| formula | symmetry | case | method | remark | result |
|---|---|---|---|---|---|
| Y6SnGe2S3 | #12 | - | r2SCAN | - | bulk modulus 71 GPa |
| ZrOs2/diamond(111) contact | - | - | r2SCAN with HSE06 band edges | this method failed its lab check | electron barrier 4.08 eV; hole barrier 1.21 eV |
| Sc6BiSb2Te3 | #12 | - | r2SCAN+rVV10 | - | plasma frequency 3.62 eV; rms Fermi velocity 5.00 ×10⁵ m/s; resistivity times mean free path 19.7 ×10⁻¹⁶ Ω m²; lowest plasma frequency 3.27 eV; highest plasma frequency 3.92 eV; resistivity times mean free path along best axis 17.2 ×10⁻¹⁶ Ω m² |
| KTlI2 | R-3m | - | r2SCAN | - | hole mass (harmonic mean over directions) 1.080 m_e |
| PaTl3Po4 | Cmmm | - | r2SCAN+rVV10 shifted to the HSE06 gap | - | refractive index at long wavelengths 3.55; electronic permittivity 12.6; refractive index at 589 nm 3.68; birefringence at long wavelengths 0.170; birefringence at 589 nm 0.190; onset of direct absorption at 1 per μm 1.02 eV |
| MgY2HfO6 | R3 | - | HSE06 | - | lattice constant a 5.538 Å; lattice constant c 14.36 Å |
| cubic diamond (carbon) | - | carbon vacancy paired with a substitutional magnesium impurity | r2SCAN | - | transition level above valence band (+1/0) 0.05 eV; transition level above valence band (0/-1) 1.85 eV; transition level above valence band (-1/-2) 2.51 eV |
| Ca2Ag5Ga5 | Pmmm | - | r2SCAN | - | unscreened plasma energy of free electrons 5.63 eV; least unscreened plasma energy over polarisations 5.03 eV; lowest plasmon 11.59 eV; plasmonic quality −ε1/ε2 at 633 nm 0.68; sunlight absorbed by an opaque piece 31 %; daylight through a 10 nm film 28 % |
| Na2NiCl2F2 | #12 | - | r2SCAN+U | - | energy above hull 29 meV/atom; density 3.01 g/cm³ |
| hexagonal InN(10-10)/trigonal CaCd2Sb2(10-11) interface | - | - | r2SCAN+rVV10 with HSE06 band edges | - | valence offset (film less substrate) -1.28 eV; conduction offset (film less substrate) -1.17 eV |
| Ta2WMoSe8 | P-6m2 | - | LAK | doubtful: it includes the strain energy of another functional's geometry | energy of formation -0.68 eV per atom |
| Hf2Pd | I4/mmm | - | the Boltzmann equation for a metal (r2SCAN, scaled by Ziman's formula, with PBEsol's spin-orbit correction) | - | phonon-limited resistivity at 77 K by Ziman's formula in r2SCAN, with any correction for spin-orbit coupling 3.59 μΩ cm |